{"formula": "NaCl (001)", "case": "5.6 Å film", "experimental value": "surface energy = 0.3 J/m² ((001) face, extrapolated to 0 K, cleavage or contact angle)", "xc": "r²SCAN", "surface formation energy [J m⁻²]": 0.20}
{"formula": "Ti3Al", "sg": "I4/mmm", "case": "(100) surface", "xc": "r²SCAN", "surface formation energy [J m⁻²]": 1.96}
{"formula": "La3ScO6", "sg": "R-3", "case": "(21-34) surface, ending in LaO over LaO and O", "xc": "r²SCAN", "surface formation energy [J m⁻²]": 0.95}
{"formula": "Co3Ni", "sg": "P63/mmc", "case": "(0001) surface", "xc": "r²SCAN", "surface formation energy [J m⁻²]": 2.35}
{"formula": "Al6C3N2 (0001)", "sg": "R-3m", "case": "Al-terminated, with C beneath", "xc": "r²SCAN", "surface formation energy [J m⁻²]": 1.18}
{"formula": "Ta2MoFe", "sg": "Fm-3m", "case": "(110) surface, 8.8 Å film", "xc": "DFT-LDA", "remark": "doubtful: it includes the strain energy of another functional's geometry", "surface formation energy [J m⁻²]": 3.06}
{"formula": "Mo8WRb8Sb6TeO48 (010)", "sg": "C2", "xc": "r²SCAN", "remark": "may be polar", "surface formation energy [J m⁻²]": 0.63}
{"formula": "LaMn4O10B3 (010)", "sg": "Cm", "case": "O-terminated, with B beneath", "xc": "r2SCAN+U", "surface formation energy [J m⁻²]": 1.34}